r²SCAN run on Fe₈Os₅Ir₃Al₃₁ in Pmm2 finished: unit cell volume = 630.3 Å³, number of atoms in the cell = 47
SevenNet-l3i5+D3(BJ) (machine-learned potential) run on Cu₂InAlO₄ in P2/m finished: unit cell volume = 94.86 Å³, number of formula units Z = 1
r²SCAN run on BaN₂ in C2/c finished: unit cell volume = 221.5 Å³, number of formula units Z = 4
PET-OMat-S (machine-learned potential) run on HfVTi₂O₈ in Cmm2 finished: volume of the unit cell = 266.7 Å³, number of atoms in the cell = 24, volume per atom = 11.11 Å³